[r2SCAN+U] layered double perovskite La2CuSnO6: shortest Cu–O bond length = 1.97 angstrom, shortest Sn–O bond length = 2.04 angstrom, shortest La–O bond length = 2.35 angstrom
[r²SCAN] Sr2LaPt [P4/nmm, No. 129]: shortest Sr–Pt bond length = 3.01 angstrom, closest Sr–Sr contact distance = 4.22 angstrom
[r2SCAN+rVV10] NpH2F4 [P2/m]: closest H–H contact distance = 0.74 angstrom, shortest Np–F bond length = 2.20 angstrom
[r²SCAN] MgCrB14 [Imma, No. 74]: closest B–B contact distance = 1.72 angstrom, shortest Cr–B bond length = 2.14 angstrom, shortest Mg–B bond length = 2.38 angstrom
[r²SCAN] protactinium dicarbide [I4/mmm, No. 139]: closest C–C contact distance = 1.36 angstrom, shortest Pa–C bond length = 2.37 angstrom
[r2SCAN+rVV10] C24H26N2O18 [P-1, No. 2]: shortest H–O bond length = 0.97 angstrom, shortest H–N bond length = 1.03 angstrom, shortest C–H bond length = 1.08 angstrom, shortest C–O bond length = 1.22 angstrom, closest C–C contact distance = 1.39 angstrom
[r²SCAN] RhInBi [F-43m]: shortest Rh–Bi bond length = 2.81 angstrom, shortest Rh–In bond length = 2.81 angstrom
[r2SCAN+rVV10] Ba3CaTe4 [P2/c]: shortest Ca–Te bond length = 3.29 angstrom, shortest Ba–Te bond length = 3.41 angstrom